rhombohedral Cd2Sn7Te10 (R-3m) was studied in r2SCAN meta-GGA, where its volume of the conventional unit cell (hexagonal axes, 57 atoms) equals 1902 Å³ and its volume per atom equals 33.36 Å³.
rhombohedral Li2LaBiTe (R-3m) was studied in r²SCAN+D4, where its unit-cell volume (hexagonal axes) equals 899.7 Å³ and its number of formula units Z equals 6.
cubic Pd12Cu3Sb4 (I-43d) was studied in r2SCAN meta-GGA, where its volume of the unit cell (76 atoms) equals 1200 Å³.
Ca6Cu6BiSbP4 (Amm2) was studied in r²SCANh, where its volume of the unit cell equals 744.8 Å³ and its number of formula units Z equals 2.
rhombohedral antimony (R-3m) was studied in PET-MAD-S 1.6 (machine-learned potential), where its unit cell volume (hexagonal axes, 6 atoms) equals 190.2 Å³ and its volume per atom equals 31.70 Å³.
Within r2SCAN meta-GGA, rhombohedral NaCuV2O6 (R-3) is found to have a cell volume (hexagonal axes, 60 atoms) of 633.0 Å³ and a volume per atom of 10.55 Å³.
HAlTeO5 (C2/c) was studied in HSE06 hybrid DFT, where its volume of the conventional unit cell equals 374.5 Å³, its number of atoms in the cell equals 32 and its volume per atom equals 11.70 Å³.
Within AM05, orthorhombic InGa3Sb2As2 (Amm2) is found to have a unit cell volume of 442.5 Å³, a number of formula units Z of 2 and a volume per atom of 27.66 Å³.
Within MACE-MPA-0 (machine-learned potential), orthorhombic PtZn7Ag (Fmm2) is found to have a unit-cell volume (36 atoms) of 536.9 Å³.
monoclinic GeSn2N4 (Pm) was studied in PET-OMat-S+D3(BJ) (machine-learned potential), where its conventional cell volume equals 208.1 Å³, its number of atoms in the cell equals 14 and its volume per atom equals 14.87 Å³.
orthorhombic Zr4Ti2TaBi (Amm2) was studied in r2SCAN meta-GGA, where its unit cell volume (Z = 2) equals 338.3 Å³.
Within MACE-MPA-0 (machine-learned potential), NiLi (Pm-3m) is found to have a volume of the conventional unit cell (2 atoms) of 22.78 Å³.